formula; symmetry; method; remark; result
D019 InNi3; -; SevenNet-0 (machine-learned potential); -; unit cell volume (Z = 2) 104.6 Å³
Co2Sb2TiZr; P-4m2; DFT-PBEsol; -; "unit cell volume 104.1 Å³; number of formula units Z 1"
LiO; Cmce; PET-OMat-S (machine-learned potential); -; volume of the conventional unit cell (16 atoms) 146.0 Å³
Hf3O14SnY4; R-3m; DFT-PBE; -; "cell volume (hexagonal axes) 877.5 Å³; number of atoms in the cell 66"
GaB3P4; P-43m; SCAN; -; "volume of the unit cell 108.5 Å³; number of formula units Z 1"
AgCuGa2O4; P-6m2; DFT-r2SCAN; -; "unit-cell volume 91.84 Å³; number of formula units Z 1"
CrMn3Mo4; P4/mmm; DFT-r2SCAN; doubtful; "unit-cell volume 112.8 Å³; number of formula units Z 1; volume per atom 14.10 Å³"
NbRu2Ta2W; Cmmm; r²SCAN+SOC; -; "conventional cell volume 192.8 Å³; number of formula units Z 2"
HfN4Ti2V; Cmmm; TM; -; "unit cell volume (Z = 2) 157.3 Å³; volume per atom 9.829 Å³"
As4HgMg4Zn; P3m1; DFT (LDA); -; "conventional cell volume 200.5 Å³; number of formula units Z 1"
Se4SnZr; P2/m; rev-vdW-DF2; -; "volume of the unit cell 155.6 Å³; number of formula units Z 1; volume per atom 25.93 Å³"
Cd3MgS2Se2; R3m; r²SCAN+rVV10; -; volume of the conventional unit cell (hexagonal axes, 24 atoms) 625.3 Å³